Calculated properties

Task: estimate the r²SCAN+rVV10 result for Mg3ZnS4 in Pmn21.
Answer: unit cell volume 347.5 Å³, number of formula units Z 2 and volume per atom 21.72 Å³

Q: What does PET-OMat-S (machine-learned potential) give for Ag1 La2 Nd1 in I4/mmm?
A: The unit cell volume (Z = 4) is 507.4 Å³.